With r²SCAN, we obtain for Y2RhZn2 in C2/c an absorption of a small sphere in water (400 to 700 nm) of 18 μm²/μm³ and an absorption of a small sphere in water (700 to 1350 nm) of 5.6 μm²/μm³.
With HSE, we obtain for Fe2CoPt3 in P2/m a net magnetic moment of 1.68 μB per atom.
With r²SCAN, we obtain for Cu3SnSe3S in Cm a states at the Fermi level of 0.48 per eV per atom.
With r²SCAN, we obtain for Na2Rh2NpS6 in C2/m a net magnetic moment of 0.00 μB per atom.
With r²SCAN, we obtain for Au5Ga2Ge2 in C2/m a width of hyperbolic range of 0.00 eV and a mean interband ε2 from 800 to 2500 nm of 58.
Calculations on Sc2Rh3In in P-3m1 with r²SCAN yield a density of 8.67 g/cm³, a cohesive energy of 5.43 eV/atom and a states at Fermi level of 0.213 per eV per atom.
Calculations on NaCuZn2Cl6 in C2/c with r2SCAN with spin–orbit coupling yield a valence spin splitting of 0.00 meV, a valence spin splitting coefficient α of 0.00 eV Å, a conduction spin splitting of 0.00 meV and a conduction spin splitting coefficient α of 0.00 eV Å.
With r2SCAN+rVV10, we obtain for Zn2(O2)F4 in C2/m a bulk over shear modulus of 2.17, a longitudinal sound speed of 3.72 km/s, a transverse sound speed of 1.99 km/s, a mean sound speed of 2.22 km/s, a Debye temperature of 284 K and a minimum lattice thermal conductivity of 0.79 W/(m K).
Calculations on C4H9FeN2O2S in C2/m with r2SCAN+rVV10 yield a distance to the next valence band of its spin of 0.28 eV.
With r2SCAN+rVV10, we obtain for CsAuI2Cl in I4/mmm an energy above hull of 5 meV/atom, a cohesive energy of 2.74 eV/atom, a density of 5.58 g/cm³ and a formation energy with spin-orbit coupling of -0.970 eV/atom.
Calculations on a dilute Cu solute in chi-WCo3 with r²SCAN (remark: it replaces Co) yield a heat of solution at saturation of 0.40 eV and a change of volume of 1.2 Å³ per solute atom.
With HLE16, we obtain for LiCu2VSeS3 in Cm a theoretical band gap of 0.87 eV.
Calculations on TiN(001) on Ni2B(112) (CuAl2 structure) with r2SCAN+rVV10 yield a work of separation of 2.64 J/m², a work of adhesion (at most twice the metal's surface energy) of 2.64 J/m² and a spacing of 1.78 Å.
With GGA-PBEsol, we obtain for CrNi6P in P4/mmm a volume of 10.5 Å³ per atom.
Calculations on the (100) surface of MnAuO3 in P21/m (17.8 Å film) with GAM (remark: not the ground state) yield a net magnetic moment of 0.71 μB per atom.
Calculations on TiTaN in P4/mmm with r²SCAN yield an absorption of a small sphere in water (400 to 700 nm) of 12 μm²/μm³ and an absorption of a small sphere in water (700 to 1350 nm) of 5.6 μm²/μm³.
Calculations on a (010)-oriented surface of enargite Cu3AsS4 (CuAsS2 termination above Cu2S2, from the bulk band edges) with HSE yield a surface electron affinity of 5.04 eV.
Calculations on Na substituting for Ca in Ca4P6O19 in P-1 (site 2i at 0.19 0.01 0.63, in the growth that favours it most) with r2SCAN with HSE06 band edges (remark: further charges may be stable) yield a formation energy with Fermi level at valence band top (charge 0) of 1.05 eV and a formation energy with Fermi level at valence band top (charge -1) of 3.03 eV.
Calculations on Tl2LaBr5 in Pnma with r²SCAN yield a shear modulus of 9 GPa and a Young's modulus of 24 GPa.
Calculations on SrZr4Te8 in C2/m (wavelength: 555, thickness: 200) with GGA-PBEsol yield a yellowness b* of -4, a chroma C* of 5, a share of sunlight that a flat surface absorbs of 63 %, a transmittance of daylight through a film 200 nm thick of 3 %, a width of the hyperbolic range of photon energy of 0.25 eV and a contrast of the reflectance between polarisations at 555 nm of 9 points.
With r2SCAN0, we obtain for CsAgS in P63/mmc (on the lattice of RbAgS) a theoretical smallest direct gap of 2.744 eV.
With HSE06 with spin–orbit coupling, we obtain for holes in AgBiF4 in P4/mmm (remark: The holes are so heavy that they may hop rather than move in bands, which the calculation assumes) a highest power factor over relaxation time (300 K) of 8.0 ×10¹⁰ W/(m K² s), a highest power factor over relaxation time (600 K) of 8.8 ×10¹⁰ W/(m K² s) and a highest power factor over relaxation time (900 K) of 8.5 ×10¹⁰ W/(m K² s).
Calculations on InSbSe in Cm with r2SCAN+rVV10 yield a mean Bader charge (In) of 0.84 e, a mean Bader charge (Sb) of -0.05 e and a mean Bader charge (Se) of -0.79 e.
With r²SCAN, we obtain for ZrTi3Ni12 in P4/mmm a unscreened plasma energy of free electrons of 2.29 eV, a least unscreened plasma energy over polarisations of 1.89 eV, a lowest plasmon of 15.08 eV, a sunlight absorbed by an opaque piece of 37 %, a daylight through a 10 nm film of 9 % and a width of hyperbolic range of 0.00 eV.